* K3Fe2Br8 (space group P-1, #2): r2SCAN+U+rVV10 nearest neighbours (Fe–Br) 2.38 Å, nearest neighbours (K–Br) 3.19 Å